Calculated properties

r2SCAN shifted to the HSE06 gap predicts that Cu₂ZrSn₂S₅ (C2/m) has a refractive index at 589 nm at 15° to the c axis of 3.99, an index of refraction along b at a wavelength of 589 nm of 4.65 and a n(589 nm) at 44° from the a axis of 5.25.